AlCaCu4 (Cmmm) was studied in r2SCAN, where its electrons per atom (filled shells, Cu 3d) equals 9.8, its band centre from the Fermi level (filled shells, Cu 3d) equals -3.22 eV, its electrons per atom (filled shells, Al 3p) equals 3.0 and its band centre from the Fermi level (filled shells, Al 3p) equals -3.08 eV.
Pt3In2Ga2 (C2/m) was studied in r2SCAN, where its electrons per atom (filled shells, Ga 4s) equals 1.1, its band centre from the Fermi level (filled shells, Ga 4s) equals -6.97 eV, its electrons per atom (filled shells, Ga 4p) equals 2.0 and its band centre from the Fermi level (filled shells, Ga 4p) equals -4.49 eV.
Within r2SCAN, AgMgO4P (P-1) is found to have an electrons per atom (filled shells, Ag 4d) of 9.9, a band centre from the valence band top (filled shells, Ag 4d) of -2.00 eV, an electrons per atom (filled shells, P 3p) of 1.0, a band centre from the valence band top (filled shells, P 3p) of -6.25 eV, an electrons per atom (filled shells, O 2p) of 5.2 and a band centre from the valence band top (filled shells, O 2p) of -4.01 eV.
Within r²SCAN+rVV10, AgB2AsO6 (C2/c) is found to have an electrons per atom (filled shells, As 4p) of 1.3, a band centre from the valence band top (filled shells, As 4p) of -6.00 eV, an electrons per atom (filled shells, O 2p) of 4.9 and a band centre from the valence band top (filled shells, O 2p) of -4.19 eV.
Ag2F2ITl (P2_1/m) was studied in r2SCAN, where its electrons per atom (filled shells, Tl 6s) equals 1.7, its band centre from the valence band top (filled shells, Tl 6s) equals -3.76 eV, its electrons per atom (filled shells, Tl 6p) equals 0.7, its band centre from the valence band top (filled shells, Tl 6p) equals -3.28 eV, its electrons per atom (filled shells, Ag 4d) equals 9.9 and its band centre from the valence band top (filled shells, Ag 4d) equals -2.83 eV.
Cs5HI4 (I4) was studied in r²SCAN+rVV10, where its electrons per atom (filled shells, Cs 5p) equals 6.0, its band centre from the valence band top (filled shells, Cs 5p) equals -8.17 eV, its electrons per atom (filled shells, H 1s) equals 1.6, its band centre from the valence band top (filled shells, H 1s) equals -0.07 eV, its electrons per atom (filled shells, I 5p) equals 5.8 and its band centre from the valence band top (filled shells, I 5p) equals -1.65 eV.
Within r²SCAN+rVV10, BaI5La (P2_1/m) is found to have an electrons per atom (filled shells, Ba 5p) of 6.0, a band centre from the valence band top (filled shells, Ba 5p) of -12.19 eV, an electrons per atom (filled shells, La 5d) of 1.8, an electrons per atom (filled shells, La 4f) of 0.2, a band centre from the valence band top (filled shells, La 4f) of -1.29 eV and an electrons per atom (filled shells, I 5p) of 5.5.
Ba2CaGa2As4 (C2/m) was studied in r²SCAN+rVV10, where its electrons per atom (filled shells, Ba 5p) equals 6.0, its band centre from the valence band top (filled shells, Ba 5p) equals -13.71 eV, its electrons per atom (filled shells, Ga 4s) equals 1.1, its band centre from the valence band top (filled shells, Ga 4s) equals -7.17 eV, its electrons per atom (filled shells, Ga 4p) equals 1.9 and its electrons per atom (filled shells, As 4s) equals 1.7.
MnCoGe (P4/nmm) was studied in r2SCAN, where its electrons per atom (filled shells, Mn 3d) equals 5.6, its band centre from the Fermi level (filled shells, Mn 3d) equals -2.91 eV, its electrons per atom (filled shells, Co 3d) equals 8.0, its band centre from the Fermi level (filled shells, Co 3d) equals -1.78 eV, its electrons per atom (filled shells, Ge 4s) equals 1.5 and its band centre from the Fermi level (filled shells, Ge 4s) equals -9.35 eV.
Within r²SCAN+U+rVV10, C2H14F4N2O2V (P-1) is found to have an electrons per atom (filled shells, N 2p) of 3.7, a band centre from the valence band top (filled shells, N 2p) of -8.19 eV, an electrons per atom (filled shells, H 1s) of 0.5, a band centre from the valence band top (filled shells, H 1s) of -6.92 eV, an electrons per atom (filled shells, V 3d) of 2.9 and a band centre from the valence band top (filled shells, V 3d) of -3.21 eV.
Within r2SCAN, F6Fr2GaNa (R-3m) is found to have an electrons per atom (filled shells, Ga 4s) of 0.4, a band centre from the valence band top (filled shells, Ga 4s) of -4.41 eV, an electrons per atom (filled shells, Ga 4p) of 0.6, a band centre from the valence band top (filled shells, Ga 4p) of -2.63 eV, an electrons per atom (filled shells, F 2p) of 5.7 and a band centre from the valence band top (filled shells, F 2p) of -0.99 eV.
Ti3MnRu4 (P4/mmm) was studied in r2SCAN, where its electrons per atom (filled shells, Ti 3d) equals 2.8, its band centre from the Fermi level (filled shells, Ti 3d) equals -2.50 eV, its electrons per atom (filled shells, Mn 3d) equals 5.5, its band centre from the Fermi level (filled shells, Mn 3d) equals -2.78 eV, its electrons per atom (filled shells, Ru 4d) equals 7.4 and its band centre from the Fermi level (filled shells, Ru 4d) equals -2.64 eV.
Within r2SCAN, Cd2Cs3O6Pa (P-3m1) is found to have an electrons per atom (filled shells, Cs 5p) of 5.9, a band centre from the valence band top (filled shells, Cs 5p) of -8.02 eV, an electrons per atom (filled shells, Cd 4d) of 9.9, a band centre from the valence band top (filled shells, Cd 4d) of -7.31 eV, an electrons per atom (filled shells, Pa 6d) of 1.7 and a band centre from the valence band top (filled shells, Pa 6d) of -2.62 eV.
Cs4F2O (Pbam) was studied in r²SCAN+rVV10, where its electrons per atom (filled shells, Cs 5p) equals 5.9, its band centre from the valence band top (filled shells, Cs 5p) equals -8.50 eV, its electrons per atom (filled shells, O 2p) equals 5.4, its band centre from the valence band top (filled shells, O 2p) equals -0.21 eV, its electrons per atom (filled shells, F 2p) equals 5.8 and its band centre from the valence band top (filled shells, F 2p) equals -3.67 eV.
CsHgI (P-3m1) was studied in r²SCAN+rVV10, where its electrons per atom (filled shells, Cs 5p) equals 6.0, its band centre from the valence band top (filled shells, Cs 5p) equals -7.78 eV, its electrons per atom (filled shells, Hg 5d) equals 10, its band centre from the valence band top (filled shells, Hg 5d) equals -5.20 eV, its electrons per atom (filled shells, I 5p) equals 5.8 and its band centre from the valence band top (filled shells, I 5p) equals -1.17 eV.
Within r2SCAN, FePt3Rh (Cmcm) is found to have an electrons per atom (filled shells, Fe 3d) of 6.4, a band centre from the Fermi level (filled shells, Fe 3d) of -3.89 eV, an electrons per atom (filled shells, Rh 4d) of 8.3, a band centre from the Fermi level (filled shells, Rh 4d) of -2.80 eV, an electrons per atom (filled shells, Pt 5d) of 9.0 and a band centre from the Fermi level (filled shells, Pt 5d) of -3.60 eV.